ordered YGa₂Sc₀.₅Al₀.₅N₄ (Amm2, #38) / r2SCAN meta-GGA / formation energy per atom: -1.1 eV/atom
LaCaKCl₆ (P-31c, #163) / r²SCAN+rVV10 / average atomic basin volume of potassium from Bader analysis: 21.9 Å^3 / average atomic basin volume of calcium from Bader analysis: 13.1 Å^3 / average atomic basin volume of lanthanum from Bader analysis: 20.9 Å^3 / average atomic basin volume of chlorine from Bader analysis: 37.3 Å^3
LaHPo (P-6m2, #187), Zr replacing La, at the chemical potential limit most favorable to the defect / r²SCAN with HSE06 band edges / defect formation energy ΔHD,q (q = +1, EF = EV): -0.21 eV / defect formation energy ΔHD,q (q = 0, EF = EV): 2.01 eV / defect formation energy ΔHD,q (q = -1, EF = EV): 4.56 eV
ThCaRb₂Te₄ (P2/m, #10) / MACE-MPA-0 (machine-learned potential) / formation energy per atom: -1.4 eV/atom
SrAu4Ga8Si (P4mm) / r2SCAN meta-GGA / absorption cross section per unit volume of a small sphere in water from 400 to 700 nm: 12 μm²/μm³ / absorption cross section per unit volume of a small sphere in water from 700 to 1350 nm: 4.6 μm²/μm³
Cu₂C₅NH₄SCl (Pc, #7) / r2SCAN meta-GGA / maximum longitudinal piezoelectric coefficient e33*: 0.33 C m⁻² / maximum d33 over all directions: 10.5 pC/N / largest shear component of the piezoelectric strain tensor: 10.8 pC/N / hydrostatic piezoelectric strain coefficient (magnitude): 7.0 pC/N / largest longitudinal open-circuit electric field per unit uniaxial stress: 169 mV m/N / maximum piezoelectric coupling k² for the thickness mode: 4.5 %
V2O(PO4)2 (Pnma) / r²SCAN+U / magnetization: 0.14 T
Ge34Sb5 (P-1), (001) surface / r2SCAN meta-GGA / non-dissociative H₂O adsorption energy with the r2SCAN functional: -0.56 eV
In₂CaS₄ (Cccm, #66), In-site vacancy, at the chemical potential limit most favorable to the defect / r²SCAN with HSE06 band edges / defect formation energy ΔHD,q (q = -3, EF = EV): 6.90 eV
Pbca HfO2(010) on Pna21 MgSiN2(010) / r²SCAN+rVV10 / work of separation: 4.15 J/m² / minimum atom–atom distance between film and substrate: 1.68 Å / dipole potential step across the interface: 1.16 eV
Mo₃W₂Si₃ (Ibam, #72) / r2SCAN meta-GGA / N(EF) including spin-orbit coupling: 0.48 per eV per atom
NiV2Se6 (C2/m) / r²SCAN+rVV10 / 3d orbital population per Ni atom (occupied states): 8.7 / mean energy of the filled nickel 3d states measured from the Fermi level: -2.00 eV / 3d orbital population per V atom (occupied states): 3.9 / mean energy of the filled vanadium 3d states measured from the Fermi level: -2.32 eV / 4p orbital population per Se atom (occupied states): 4.3 / mean energy of the filled selenium 4p states measured from the Fermi level: -3.37 eV
Ga₂PdHf₂ (P4/mbm, #127) / r2SCAN meta-GGA / maximum ρλ over the transport axes: 34.3 ×10⁻¹⁶ Ω m²
BaNiRhZn (R3m) / r2SCAN meta-GGA / real part ε1 of the complex permittivity for 633 nm light: 1.4 / imaginary part of the relative permittivity at 633 nm: 15
Al₂Ga₃Sc (Cmmm, #65) / r2SCAN meta-GGA / absorption cross section per unit volume of a small sphere in water from 400 to 700 nm: 7.6 μm²/μm³ / absorption cross section per unit volume of a small sphere in water from 700 to 1350 nm: 2.5 μm²/μm³
YbSiN₂ (P2₁/c, #14) / r2SCAN meta-GGA / E_hull: 86 meV atom⁻¹ / cohesive energy: 5.45 eV/atom / ρ: 7.60 g/cm^3 / SOC-corrected formation energy: -1.358 eV/atom
Ca2RhB10 (Pbam) / r2SCAN meta-GGA / unscreened intraband plasma energy: 3.09 eV / lowest of the three principal unscreened plasma energies: 2.30 eV / lowest plasmon energy: 18.01 eV / percentage of solar radiation absorbed by an opaque slab: 60 % / daylight transmission at 10 nm thickness: 35 % / width of the hyperbolic region: 0.00 eV
PbNbAs (P4/nmm, #129) / PBEsol+DMFT / maximum PM-phase persistent d-shell moment: 0.153 μ_B / max. instantaneous d moment: 1.766 μ_B / m*/m_band: 1.115
Ga₂Nb₅As (I4/mcm, #140) / r2SCAN meta-GGA / unscreened intraband plasma energy: 2.38 eV / lowest plasmon energy: 19.71 eV / percentage of solar radiation absorbed by an opaque slab: 44 % / daylight transmission at 10 nm thickness: 22 % / width of the hyperbolic region: 0.00 eV / average interband dielectric loss factor ε″ over the 800–2500 nm band: 43
PbIn₂CdCl₆ (R3, #146) / r2SCAN meta-GGA / theoretical lowest direct bandgap: 3.167 eV
YScAu2Ge2 (P3m1), +1.6% biaxial strain in the (0001) plane, other dimensions held / rev-vdW-DF2 / theoretical bandgap energy: 0.0 eV
Ru₃CoCa₂Ge₄ (P-4m2, #115) / r2SCAN meta-GGA / modulus of rigidity: 54.6 GPa / Young's modulus: 140 GPa / Poisson's ratio: 0.28 / ρ: 6.92 g/cm^3 / bulk modulus −V(∂P/∂V): 107 GPa / universal anisotropy index A^U: 0.27
Na₃SbS₃ (P2₁3, #198) / r2SCAN meta-GGA / root-mean-square displacement of Na along one axis at 298 K: 0.166 Å / root-mean-square displacement of Sb along one axis at 298 K: 0.123 Å / root-mean-square displacement of S along one axis at 298 K: 0.140 Å
film of Nb₄AlC₃(0001) on rhombohedral MoS₂(0001) / r²SCAN+rVV10 with HSE06 band edges (remark: this method failed a lab check: a barrier's change between two metals on one substrate) / n-type Schottky barrier: 0.55 eV / p-type Schottky barrier: 0.86 eV